## TiCo2AsP (space group P-3m1), 2 + 2 superlattice
r2SCAN results
density: 6.605 g cm⁻³
⟨d<sub>NN</sub>⟩: 2.266 Å
cell length a: 3.674 Å
c-axis length: 11.69 Å
mean bond length at the P site for 4-fold coordination: 2.177 Å
mean bond length at the As site for 4-fold coordination: 2.260 Å

## PbMg<sub>4</sub>Se<sub>5</sub> (space group Imm2), with the lattice vectors of PbCd<sub>4</sub>Se<sub>5</sub>
r2SCAN results
softest optical mode frequency at q = 0 (negative if unstable): 35.21 cm⁻¹
average electronic part of the relative permittivity: 4.899
long-wavelength refractive index n<sub>∞</sub> averaged over polarisation directions: 2.213

## PdSe4S2Br2 (space group P-1)
r2SCAN+rVV10 results
V<sub>zz</sub> at the S nucleus: -27.1 ×10²¹ V/m²
EFG asymmetry (S): 0.43
magnitude of C<sub>Q</sub>(S): 45.4 MHz
highest zero-field quadrupole resonance frequency of the S nuclei: 23.4 MHz
V<sub>zz</sub> at the Br nucleus: 37.9 ×10²¹ V/m²
EFG asymmetry (Br): 0.06

## CaAuF<sub>5</sub> (space group P-1)
r2SCAN results
elastic constant C<sub>44</sub>: 22.3 GPa
elastic constant C<sub>55</sub>: 14.1 GPa
elastic constant C<sub>66</sub>: 4.6 GPa
elastic constant C<sub>14</sub>: 6.0 GPa
elastic constant C<sub>15</sub>: -3.5 GPa
elastic constant C<sub>16</sub>: 0.5 GPa

## PmTm<sub>3</sub>S<sub>6</sub> (space group P2<sub>1</sub>/m)
r2SCAN results
remark: 4f levels left out
energy above the hull (EAH): 0.0 meV atom⁻¹
density: 6.16 g cm⁻³

## Rb<sub>3</sub>NaIrO<sub>6</sub> (space group R-3c)
r2SCAN results
max. atomic-sphere spin moment m<sub>s</sub>: 0.34 μB
total energy of the lowest non-AM ordering minus that of the lowest AM ordering: -0.3 meV per magnetic atom

## InSnO<sub>2</sub> (space group R-3m)
PBEsol results
volume: 15.8 Å^3/atom

## LaIrPd (space group Imma)
HSE12s results
theoretical band gap E<sub>g</sub>: 0.00 eV